{"formula": "orthorhombic Sr2CuZn", "sg": "Amm2", "xc": "DFT (r2SCAN)", "density of states within about 0.2 eV of the Fermi level [states/eV per atom]": 0.619, "mean Fermi velocity [10⁵ m/s]": 4.600, "Drude plasma energy (mean over directions) [eV]": 4.006, "resistivity times mean free path, ρλ (mean over directions) [10⁻¹⁶ Ω m²]": 19.32}